formula  space group  method  result
Hf₃Pt₄Zn₂  C2/m  DFT (r2SCAN)  cell volume V 311.4 Å³; number of formula units Z 2
Mn5Ir  Cmmm  DFT (r2SCAN)  unit-cell volume (12 atoms) 169.9 Å³